[HSE] Sr2AlSbO6 (Fm-3m): unit-cell volume (Z = 4) = 467.2 Å³, volume per atom = 11.68 Å³
[r²SCAN] rhombohedral NaScS2 (R-3m): volume of the conventional unit cell (hexagonal axes) = 240.2 Å³, number of atoms in the cell = 12
[r²SCAN] cubic BaSrTa2O6 (Fm-3m): unit-cell volume = 536.4 Å³, number of formula units Z = 4, volume per atom = 13.41 Å³
[HSE] tetragonal Mo2NbRu2Cu (P4mm): unit-cell volume (6 atoms) = 87.54 Å³, volume per atom = 14.59 Å³
[DFT-LDA] hexagonal BiTeF (P63mc): volume of the conventional unit cell = 155.9 Å³, number of formula units Z = 2
[r2SCAN+rVV10] orthorhombic ScSeAt (Pmmn): conventional cell volume = 193.4 Å³, number of atoms in the cell = 6
[r²SCAN] orthorhombic LuGaO3: unit cell volume (20 atoms) = 213.2 Å³
[r2SCAN+rVV10] trigonal Ba3As2 (barium arsenide) (P-3m1): cell volume V (Z = 1) = 187.2 Å³
[GGA-PBEsol] trigonal Mg6Ir2Rh (P-3m1): cell volume V = 146.0 Å³, number of atoms in the cell = 9
[TM] rhombohedral La2Rh (R-3m): cell volume (hexagonal axes) = 271.4 Å³, number of atoms in the cell = 9
[r²SCAN] tetragonal SrBaZnN2 (I4mm): unit cell volume (10 atoms) = 209.2 Å³, volume per atom = 20.92 Å³
[r²SCAN] trigonal Ca2H3Cl (P-3m1): unit cell volume (6 atoms) = 83.82 Å³
[r2SCAN+rVV10] triclinic NiSO4·4H2O (P1): cell volume V = 140.9 Å³, number of atoms in the cell = 18, volume per atom = 7.830 Å³
[AM05] orthorhombic Sn2Ge3Si3 (Amm2): volume of the conventional unit cell = 397.3 Å³, number of formula units Z = 2, volume per atom = 24.83 Å³
[r2SCAN+rVV10] orthorhombic PbHfS3 (Pnma): conventional cell volume (20 atoms) = 469.8 Å³
[r2SCAN+rVV10] rhombohedral C18H48Ge4Si (R3): unit cell volume (hexagonal axes, 213 atoms) = 1913 Å³
[SCAN+rVV10] trigonal HgSnS (P3m1): unit cell volume = 79.27 Å³, number of formula units Z = 1
[r2SCAN+rVV10] monoclinic Ag2In2Te3Se (C2): volume of the unit cell = 511.5 Å³, number of formula units Z = 2
[r²SCAN] rhombohedral Sr3Au (R-3): unit-cell volume (hexagonal axes) = 1114 Å³, number of atoms in the cell = 24
[r²SCAN] NiCoSe3 (Cmc21): unit cell volume (20 atoms) = 335.7 Å³, volume per atom = 16.78 Å³
[BEEF-vdW] LaAg3Ga (Cm): unit-cell volume (10 atoms) = 224.3 Å³
[PET-OMAD-S+D3(BJ) (machine-learned potential)] trigonal MgCdPI (P3m1): unit cell volume (4 atoms) = 115.1 Å³
[r2SCAN+U] LaCuTc2O6 (P42/nmc): volume of the conventional unit cell (40 atoms) = 464.8 Å³
[r2SCAN+U+rVV10] monoclinic Hf4VO8 (C2/m): unit-cell volume (26 atoms) = 328.1 Å³
[r²SCAN] LiIr2Sb (Fm-3m): volume of the conventional unit cell (16 atoms) = 233.8 Å³, volume per atom = 14.61 Å³
[PET-OMat-S (machine-learned potential)] tetragonal Rh3ZnGa2 (P4/mmm): cell volume (6 atoms) = 83.34 Å³
[GGA-PBEsol] tetragonal ordered Mg0.5Zn0.5S (I-42d): conventional cell volume = 333.5 Å³, number of atoms in the cell = 16, volume per atom = 20.85 Å³
[r²SCAN] monoclinic CaPt3O6 (C2/m): unit cell volume (20 atoms) = 288.4 Å³
[r2SCAN+rVV10] trigonal Ti13Se10S16 (P-3m1): volume of the unit cell (Z = 1) = 788.6 Å³, volume per atom = 20.22 Å³
[r²SCAN] tetragonal Cs2AuPI6 (P4/mmm): cell volume = 391.4 Å³, number of atoms in the cell = 10
[r²SCAN] Zn3Al (R-3m): volume of the unit cell (hexagonal axes, 12 atoms) = 177.5 Å³, volume per atom = 14.79 Å³
[r²SCAN] tetragonal HgHfPd (P4/nmm): volume of the unit cell = 116.2 Å³, number of formula units Z = 2